crystal	symmetry	functional	remark	total magnetic moment [μB/formula unit]
PtCo4Ni	P3m1	PBEsol	another spin order may be lower	7.79
AuGeTe$_{2}$	R-3m, #166	r2SCAN	-	0.00
BaIr	P6$_{3}$/mmc, #194	r2SCAN+rVV10	-	0.9
Er2Fe3Ga	R-3m	r2SCAN	4f moments left out	0.00
orthorhombic CuGeO$_{3}$	-	r2SCAN+U+rVV10	-	0.00
LaI	P-6m2, #187	r2SCAN	-	0.00
CoPdNi6	P4/mmm	PBEsol	-	5.78
Fe$_{3}$GaPb$_{2}$	P6/mmm, #191	LDA	-	0.00
Nb$_{4}$CrN$_{5}$	I4/m, #87	OFR2	another spin order may be lower	2.68
TcCuAl$_{2}$	Fm-3m, #225	r2SCAN	-	0.00
KFeI4	P-4	PBEsol	-	0.00
Ta$_{3}$Mn$_{2}$Fe	P4/mmm, #123	HSE06	doubtful: the cell isn't fully relaxed	1.06
Fe$_{8}$Co$_{2}$AlSn	I4/mmm, #139	r2SCAN+rVV10	another spin order may be lower	24.33
LiLa$_{4}$NiO$_{8}$	Cmmm, #65	r2SCAN+U	-	0.00
Mg2VO3	Immm	HSE06	-	0.00
β-Si3N4	P63/m	HSE06	-	0.00
CaYGa2As3	P3m1	r2SCAN+rVV10	-	0.00
C9H7BrCuN3O2	P-1	r2SCAN+rVV10	-	0.00
Be$_{2}$ZrN$_{2}$	P6$_{3}$/mmc, #194	r2SCAN	-	0.00
FeCr$_{2}$TiO$_{6}$	P1, #1	r2SCAN+U	-	2.0
Cs$_{2}$Pu$_{2}$O$_{7}$	I4/mmm, #139	r2SCAN	-	0.00
CsCrS$_{2}$	Immm, #71	r2SCAN	other calculations of this phase find no net moment	3.0
CsMnBr$_{3}$	P6$_{3}$/mmc, #194	PBE	in its own antiferromagnetic order	0.00
Ta$_{2}$Al$_{2}$GeSi	Amm2, #38	r2SCAN	-	0.00
SrClF	I4$_{1}$md, #109	r2SCAN	-	0.00
Sr$_{2}$Pt$_{2}$In	Cmmm, #65	r2SCAN	-	0.00
3R-Fe$_{2}$Ga$_{2}$S$_{5}$	-	r2SCAN+rVV10	-	0.00
Mn$_{6}$AlGe	P4/mmm, #123	PBEsol	not the ground state	10.12
FePt2Pd	Pmmm	HISS	another spin order may be lower	4.59
Zr$_{3}$FeCo$_{2}$Ga$_{3}$	P-62m, #189	PBEsol	another spin order may be lower	0.61
ThIr4B4	P42/n	r2SCAN	-	0.00
Na$_{6}$LaSb$_{3}$	R-3m, #166	HSE06	-	0.00